{"formula": "CrWO4", "sg": "C2/m", "xc": "DFT-HSE06", "net moment per formula unit [μB]": 0.00}
{"formula": "Fe4Co3Ru", "sg": "R-3m", "xc": "DFT-r2SCAN", "net moment per formula unit [μB]": 18.65}
{"formula": "Mg16TcAs7N24", "sg": "P1", "xc": "r²SCANh", "remark": "the magnetic order is undecided", "net moment per formula unit [μB]": 2.00}
{"formula": "Tl3CdSbO5", "sg": "P1", "xc": "r²SCAN+rVV10", "net moment per formula unit [μB]": 0.00}
{"formula": "Ni14SiP", "sg": "P4/mmm", "xc": "DFT-r2SCAN", "net moment per formula unit [μB]": 7.41}
{"formula": "Bi4ZnO9", "sg": "P2/c", "xc": "DFT-r2SCAN", "net moment per formula unit [μB]": 0.00}
{"formula": "LaCoSi3", "sg": "C2/m", "xc": "DFT-r2SCAN", "net moment per formula unit [μB]": 0.00}
{"formula": "Hf2Ir5Cu", "sg": "I4/mmm", "xc": "DFT-PBE", "net moment per formula unit [μB]": 0.00}
{"formula": "SnTe", "sg": "Pnma", "xc": "r²SCAN+rVV10", "net moment per formula unit [μB]": 0.00}
{"formula": "MnNiCu2", "sg": "I-4m2", "xc": "r²SCAN+rVV10", "net moment per formula unit [μB]": 4.35}
{"formula": "K2BaCl4", "sg": "I-42d", "xc": "DFT-PBE", "net moment per formula unit [μB]": 0.00}
{"formula": "CuMg2NiO4", "sg": "Imma", "xc": "r²SCAN+U", "net moment per formula unit [μB]": 3.00}